Calculated properties

Formula, Space group, System, Method, Remark, Result
WMo₃STe₇, Pm, +6.75% [010]/[001] shear strain, DFT (LDA), -, density of states within about 0.4 eV of the Fermi energy 0.348 states/eV per atom
TlGaTeS, R3m, "2D slab, number of layers: 2", DFT (LDA), doubtful: it includes the strain energy of another functional's geometry, cleaving energy 0.24 J/m2